Q: What does r²SCAN give for ordered Ba$_{1.5}$Sr$_{0.5}$MgSi$_{2}$O$_{7}$ in Cm (at 600 K)?
A: The heat-carrier mean free path (median) is 15 nm, the thermal-conductivity-weighted median phonon group velocity is 2.8 km/s and the median τ of heat-carrying phonons is 5.8 ps.

Task: estimate the r²SCAN result for Al$_{5}$IrLa in P4/mmm.
Answer: volume-normalised absorption cross-section of a small spherical particle in water over 400–700 nm 16 μm²/μm³ and volume-normalised absorption cross-section of a small spherical particle in water over 700–1350 nm 5.8 μm²/μm³

Task: estimate the r²SCAN result for the (0 1 1) Mg$_{2}$BaO$_{3}$ surface in Immm (a half-occupied layer of Ba termination above O).
Answer: specific surface energy 1.02 J m-2

Task: estimate the r²SCAN result for IrY$_{2}$Si$_{3}$ in Fmmm.
Answer: elastic constant C$_{44}$ 92.8 GPa, elastic constant C$_{55}$ 57.5 GPa and elastic constant C$_{66}$ 55.4 GPa

Q: What does r²SCAN give for ordered Mg$_{0.5}$Zn$_{0.5}$Zr in Cm?
A: The plasma energy ħω_p is 3.18 eV, the rms Fermi velocity ⟨v_F²⟩^(1/2) is 3.12 ×10⁵ m/s, the product of electrical resistivity ρ and carrier mean free path λ is 16.1 ×10⁻¹⁶ Ω m², the smallest intraband plasma frequency is 2.91 eV, the maximum plasma frequency is 3.57 eV and the ρλ product along the best axis is 13.7 ×10⁻¹⁶ Ω m².

Q: What does r²SCAN+rVV10 give for oP$_{10}$-CrB$_{4}$(101) on top of cubic CaS(100) (remark: this method failed a lab check: work of separation)?
A: The work of separation per unit area is 0.812 J m-2.

Task: estimate the PET-MAD-S 1.6 (machine-learned potential) result for HgCu5 in Amm2.
Answer: V/N 13.3 A^3/atom

Q: What does r²SCAN give for InCu$_{10}$La in Pmmm?
A: The lightness (L*) is 83, the a* (CIELAB colour) is 4, the color parameter b* is 5 and the C*$_{ab}$ is 6.